Simulation summary

r2SCAN predicts that Sc4MgFe in F-43m has a density of states at the Fermi energy of 0.96 per eV per atom. r2SCAN+rVV10 predicts that ordered KIn$_{0.5}$Ga$_{1.5}$I$_3$ in C2/m has a potassium electric field gradient (V$_{zz}$) of -0.38 ×10²¹ V/m², an EFG asymmetry parameter η at the K site of 0.11, a K quadrupolar coupling constant C$_Q$ (absolute value) of 0.547 MHz, a highest pure quadrupole resonance frequency of potassium of 0.274 MHz, an indium electric field gradient (V$_{zz}$) of -0.72 ×10²¹ V/m² and an EFG asymmetry parameter η at the In site of 0.16. PET-MAD-S 1.6+D3(BJ) (machine-learned potential) gives LaAg$_2$O$_4$ in I4$_1$/a (-0.75% biaxial strain parallel to (001)) a strain energy of 0.800 meV atom⁻¹ and a mean biaxial stress (tension positive) of -1.267 GPa. r2SCAN+rVV10 gives Ba$_4$Zr$_3$PbO$_{12}$ in Im$\bar{3}$m (+0.8% uniaxial strain parallel to [111]) a theoretical band-gap energy of 2.9 eV. r2SCAN gives CaSnSi4O10 in No. 130 a hole eff. mass (ab plane) of 16 m0 and a hole mass parallel to the c-axis of 23 m0. r2SCAN+rVV10 gives amorphous zinc tin magnesium oxide (Zn$_{0.58}$Sn$_{0.31}$Mg$_{0.11}$O$_{1.31}$) (remark: a learned potential made the glass) a mean Born charge of Mg of 2.09 e, a mean Born charge of O of -2.05 e, a mean Born charge of Sn of 3.92 e and a mean Born charge of Zn of 2.13 e. r2SCAN gives a (010)-oriented surface of La$_2$Mo$_3$O$_{12}$ in C2/c (terminated by 2 O, with 4 O beneath, from the bulk band edges) a surface ionization potential (IP) of 8.1 eV. r2SCAN predicts that CuAuZn$_2$ in I4/mmm has an imaginary dielectric function ε$_2$ (interband only) at 3 eV of 10 and an imaginary dielectric function ε$_2$ (interband only) at 5 eV of 5.1. r2SCAN gives La2Co3RhAs4 in P-4m2 a bulk resistivity times mean free path along the axis where the product is largest of 43.9 ×10⁻¹⁶ Ω m². PBEsol gives Nb substituting for Sc in ScPtGa in P-6m2 (1 in 12) a substitutional energy of 1.2 eV. r2SCAN+rVV10 with dielectric-dependent hybrid r2SCAN band edges gives the chalcopyrite AgInTe$_2$(001)/tetragonal HgCdTe$_2$(001) [zincblende (100)] heterojunction (remark: not checked against measurements) a barrier height for holes going from AgInTe$_2$ to HgCdTe$_2$ of 0.13 eV and a barrier height for electrons going from HgCdTe$_2$ to AgInTe$_2$ of 0.56 eV. r2SCAN predicts that Sc$_2$Ni$_3$ in Cmce has a Ni–Ni nearest-neighbor distance of 2.34 angstrom and a nearest-neighbour bond length d(Sc–Ni) of 2.61 angstrom. r2SCAN shifted to the HSE06 gap gives NaInOSe in Pmc2$_1$ a photon energy hν at the 1 per micron onset of direct absorption of 2.84 eV, a theoretical onset energy in excess of the band gap E$_g$ of 0.16 eV, a photon energy hν at the 10 per micron onset of direct absorption of 3.49 eV, an α at 589 nm (direct transitions only) of 0.00 per μm and a η$_{max}$ of an ideal 0.5 μm thick solar cell (direct transitions only) of 6.2 %. r2SCAN+U gives CrHfTaO6 in P42nm a phonon free energy F$_{ph}$(50 K) of 70 meV atom⁻¹, a phonon free energy F$_{ph}$(100 K) of 69 meV atom⁻¹, a phonon free energy F$_{ph}$(200 K) of 61 meV atom⁻¹, a phonon free energy F$_{ph}$(298 K) of 46 meV atom⁻¹, a phonon free energy F$_{ph}$(600 K) of -36 meV atom⁻¹ and a phonon free energy F$_{ph}$(1000 K) of -198 meV atom⁻¹. r2SCAN gives phosphorus at the sulfur position ($\mathrm{P_{S}}$) in Cu$_3$AsS$_4$ in P$\bar{4}$3m (sublattice concentration 1/16) an electronic DOS in a window of about ±0.4 eV centered on the Fermi energy of 0.371 states/eV per atom. r2SCAN predicts that Er$_3$InN in Pm$\bar{3}$m has a bulk modulus B of 100 GPa. r2SCAN+rVV10 predicts that Bi$_3$SbS$_6$ in Pmc2$_1$ has a bulk modulus B of 34 GPa. HSE06 gives a selenium–nitrogen defect pair ($\mathrm{Se_{As}}$–$\mathrm{N_{As}}$) in GaAs (remark: shallow levels aren't counted) a most positive stable net charge of 1 e. r2SCAN+rVV10 gives Pu$_2$Br$_8$F in C2/m a magnetization M of 0.6 μB/atom. r2SCAN+rVV10 gives La$_4$Ir$_2$Br in R$\bar{3}$m a density of states at the Fermi energy including spin-orbit interaction of 0.62 per eV per atom. r2SCAN predicts that AgSbO$_3$ in Fd$\bar{3}$m has an electron DOS effective mass of 0.26 m0, an effective density of states at the conduction band edge at 300 K of 3.3e+18 per cm³, an energy of the next conduction band above the lowest one of 2.33 eV, a hole effective mass of 5.2 m0, a valence band DOS mass of 18 m0 and a 300 K effective density of valence-band states N$_V$ of 1.9e+21 per cm³. r2SCAN predicts that Tl$_2$SeO$_4$ in P2$_1$2$_1$2$_1$ has an E$_{hull}$ of 0.0 meV atom⁻¹, a cohesive energy E$_c$ of 3.49 eV/atom, a mass per unit volume of 6.90 g/cm³ and a ΔE$_f$ with SOC of -0.855 eV/atom. In the lab, Tl2SeO4 (Pnma) shows a density of 7.043 g/cm³ and a formation enthalpy of -151 kcal/mol (298 K). r2SCAN gives FePt$_2$Ni in P4/mmm a unit-cell edge length a of 3.857 angstrom and a c-axis length of 3.637 angstrom. Measurements on FePt2Ni (P4/mmm) find a = 3.871, c = 3.635 Å (ferronickelplatinum). r2SCAN with HSE06 band edges predicts that O-terminated diamond(100) covered by Nb$_3$Ir (remark: this method failed its lab check) has a Φ$_{Bn}$ of 3.54 eV and a Φ$_{Bp}$ of 1.76 eV.